First-principles data

crystal; symmetry; case; functional; remark; result
2H-AlN; -; Li_{Al}–B_{Al}; PBE0; "the host may rearrange around B_Al–Li_Al(+2); the host may rearrange around B_Al–Li_Al(+1)"; E(2+/+) - E_VBM 0.72 eV
tetragonal AgSO4; I-4; -; DFT (r2SCAN); -; "modulus of rigidity (G) 21.8 GPa; Young's modulus E 52.5 GPa; Poisson ratio (ν) 0.20; ρ 4.19 g/cc; K 26.3 GPa; elastic anisotropy index Aᵁ 2.4"
monoclinic Pb2Mn3(HPO4)2(PO4)2; P2_1/c; -; r2SCAN+U; -; electron effective mass m* 2.00 m₀
orthorhombic YCo2AlC; Cmcm; -; DFT (r2SCAN); -; "elastic constant C11 226 GPa; elastic constant C12 94.7 GPa; elastic constant C13 121 GPa; elastic constant C22 277 GPa; elastic constant C23 75.1 GPa; elastic constant C33 255 GPa"
tetragonal Cs2Ba3Mo3Re2O20; I-4; -; DFT (r2SCAN); -; E_f -2.45 eV/atom
monoclinic In4PN2Sb; Pm; -; HISS; -; wavenumber of the lowest-lying optical phonon at the Brillouin zone centre (negative if imaginary) 48.57 1/cm
tetragonal La2YSn2; P4/mbm; -; DFT (r2SCAN); -; "Sn 5s electron count per atom (filled states) 1.3; occupied Sn 5s band centre relative to E_F -7.23 eV; Sn 5p electron count per atom (filled states) 3.0; occupied Sn 5p band centre relative to E_F -1.92 eV"
AgCoIrF6; P-31c; at 300 K; r2SCAN+U; -; "intragrain lattice thermal conductivity along a for a grain size of 100 nm 1.8 W/mK; single-grain lattice thermal conductivity κ_l (b axis, 100 nm grain) 1.8 W/mK; κ_L ∥ c (within one 100 nm grain) 0.79 W/mK"
monoclinic WO2F2; Cc; -; r2SCAN+rVV10; -; "b-axis hole mass m_h,b 0.98 m₀; hole effective mass along c 1.4 m₀"
orthorhombic RbGaCl4; Pnma; electron transport; HSE06 + SOC; -; "maximum S²σ/τ at 300 K 3.1 ×10¹⁰ W/(m K² s); maximum S²σ/τ at 600 K 9.1 ×10¹⁰ W/(m K² s); maximum S²σ/τ at 900 K 17 ×10¹⁰ W/(m K² s)"
hexagonal AgCu2Sn2; P-6m2; -; HSE03; -; calculated E_gap 0.00 eV
monoclinic AgBiBr4; P2/m; -; r2SCAN+rVV10; -; "energy above the ground-state hull 16 meV/atom; cohesion energy 2.61 eV/atom; ρ 5.67 g/cc; energy of formation including the spin-orbit interaction -0.608 eV/atom"
tetragonal Fe2PtGa; P4/mmm; -; r2SCAN + SOC; -; orbital magnetic moment of platinum with spins along [110] 0.045 μ_B
wurtz-stannite Ag2CdSnS4; -; -; r2SCAN+rVV10; -; "calculated smallest direct gap 0.71 eV; calculated energy gap including spin-orbit interaction 0.71 eV"
rhombohedral Sc4CoCu2Ga; R-3m; -; DFT (PBEsol); -; cell volume per atom 16.4 Å³/atom
rhombohedral In3Se4; R-3m; wavelength: 633, thickness: 10; r2SCAN+rVV10; -; "b* color value (+ yellow, − blue) -8; metric chroma (C*) 8; solar absorption efficiency of a flat surface 62 %; luminous transmittance in daylight (10 nm film) 60 %; spectral width of the hyperbolic region 0.81 eV; polarization-dependent reflectance difference (633 nm) 5 points"
tetragonal Ba2Ir2GeSi; P4mm; -; r2SCAN+rVV10; -; "exfoliation energy 39.1 meV Å⁻²; exfoliation energy per atom 112 meV/atom; N(E_F) of the monolayer 0.66 per eV per atom; vacuum level shift ΔE_vac across the layer 0.03 eV; net magnetic moment of the monolayer 1.02 μB per formula unit"
C22H18N4O4; P-1; -; r2SCAN+rVV10; -; "average net Bader charge per C atom 0.29 e; average net Bader charge per H atom 0.23 e; average net Bader charge per O atom -1.27 e; average net Bader charge per N atom -1.35 e"
orthorhombic HoIrGe2; Immm; -; DFT (r2SCAN); -; "Ge 4p electron count per atom (filled states) 2.8; occupied Ge 4p band centre relative to E_F -3.57 eV"
LuScAsTe; R3m; -; PET-OMat-S (machine-learned potential); -; "modulus of rigidity (Hill average) 41.46 GPa; modulus of elasticity (Hill average) 104.1 GPa; C11 115.1 GPa; C12 39.51 GPa; C13 51.26 GPa; C33 128.8 GPa"
trigonal Ba3TeS2; P-3m1; -; r2SCAN + SOC; -; "spin-splitting energy ΔE (VB) 0.00 meV; spin-splitting coefficient α_VB 0.00 eV Å; CB spin splitting 0.00 meV; spin-splitting coefficient α for conduction electrons 0.00 eV Å"
amorphous Al60Mg33Si7 oxide; -; -; r2SCAN+rVV10; a learned potential made the glass; "vibrational specific heat (harmonic, T = 500 K) 1.03 J/g·K; vibrational specific heat (harmonic, T = 600 K) 1.09 J/g·K"
Mg2Si2As3P; C2; Ni on Mg's site, in the growth that favours it most; r2SCAN with HSE06 band edges; -; "charge-state +3 formation energy (E_F at the VB maximum) 1.92 eV; charge-state +2 formation energy (E_F at the VB maximum) 1.22 eV; charge-state +1 formation energy (E_F at the VB maximum) 1.03 eV; charge-state 0 formation energy (E_F at the VB maximum) 1.24 eV; charge-state -1 formation energy (E_F at the VB maximum) 2.39 eV; charge-state -2 formation energy (E_F at the VB maximum) 4.53 eV"
amorphous ZnO-Ga2O3-In2O3-SnO2 (molar ratio 51:20.3:10.5:18.3); -; -; r2SCAN+rVV10; a learned potential made the glass; "mass density 6.015 g/cc; elastic modulus 111.462 GPa; ⟨CN_cation⟩ 4.895; mean nearest-neighbour bond distance 2.011 angstrom; energy of formation ΔE_f -1.777 eV/atom"